{"formula": "triclinic CrFO₃Se", "sg": "P1̄, triclinic", "case": "calculated at 300 K", "xc": "r2SCAN+U", "heat-carrier mean free path (median) [nm]": 49, "median v_g of heat-carrying phonons [km s⁻¹]": 3.1, "median τ_ph (heat carriers) [ps]": 14}
{"formula": "rhombohedral HfMnO₃", "sg": "R3̄, rhombohedral", "case": "calculated at 600 K", "xc": "r2SCAN+U", "heat-carrier mean free path (median) [nm]": 26, "median v_g of heat-carrying phonons [km s⁻¹]": 2.7, "median τ_ph (heat carriers) [ps]": 7.2}
{"formula": "Ba4In2Te2Se5", "sg": "P4/mbm", "case": "at 300 K", "xc": "r2SCAN+rVV10", "heat-carrier mean free path (median) [nm]": 20, "median v_g of heat-carrying phonons [km s⁻¹]": 1.7, "median τ_ph (heat carriers) [ps]": 12}
{"formula": "orthorhombic Na₂O₂Pt", "sg": "Immm, orthorhombic", "case": "calculated at 300 K", "xc": "r2SCAN", "heat-carrier mean free path (median) [nm]": 49, "median v_g of heat-carrying phonons [km s⁻¹]": 3.2, "median τ_ph (heat carriers) [ps]": 15}
{"formula": "tetragonal MgO₂Zn", "sg": "I4̄2d, tetragonal", "case": "calculated at 300 K", "xc": "r2SCAN", "heat-carrier mean free path (median) [nm]": 130, "median v_g of heat-carrying phonons [km s⁻¹]": 3.8, "median τ_ph (heat carriers) [ps]": 30}
{"formula": "BiSiF7", "sg": "P21", "case": "at 300 K", "xc": "r2SCAN", "heat-carrier mean free path (median) [nm]": 5.4, "median v_g of heat-carrying phonons [km s⁻¹]": 2.1, "median τ_ph (heat carriers) [ps]": 2.7}
{"formula": "monoclinic Bi₂ClInS₄", "sg": "C2/m, monoclinic", "case": "calculated at 300 K", "xc": "r2SCAN+rVV10", "heat-carrier mean free path (median) [nm]": 7.6, "median v_g of heat-carrying phonons [km s⁻¹]": 1.7, "median τ_ph (heat carriers) [ps]": 5.2}
{"formula": "TlPrTe2", "sg": "R-3m", "case": "at 300 K", "xc": "r2SCAN+rVV10", "heat-carrier mean free path (median) [nm]": 17, "median v_g of heat-carrying phonons [km s⁻¹]": 1.4, "median τ_ph (heat carriers) [ps]": 11}
{"formula": "zinc-blende AlAs", "sg": "F-43m", "case": "at 600 K", "xc": "r2SCAN", "heat-carrier mean free path (median) [nm]": 160, "median v_g of heat-carrying phonons [km s⁻¹]": 3.2, "median τ_ph (heat carriers) [ps]": 43}
{"formula": "trigonal AgAsO₆Se", "sg": "P312, trigonal", "case": "calculated at 300 K", "xc": "r2SCAN", "heat-carrier mean free path (median) [nm]": 9.1, "median v_g of heat-carrying phonons [km s⁻¹]": 2.9, "median τ_ph (heat carriers) [ps]": 2.6}
{"formula": "monoclinic BaMoO₆Se", "sg": "P2₁/c, monoclinic", "case": "calculated at 300 K", "xc": "r2SCAN", "heat-carrier mean free path (median) [nm]": 6.8, "median v_g of heat-carrying phonons [km s⁻¹]": 1.9, "median τ_ph (heat carriers) [ps]": 3.6}
{"formula": "LiMn(CO3)2", "sg": "P-1", "case": "at 300 K", "xc": "r2SCAN+U", "heat-carrier mean free path (median) [nm]": 12, "median v_g of heat-carrying phonons [km s⁻¹]": 3.9, "median τ_ph (heat carriers) [ps]": 3.3}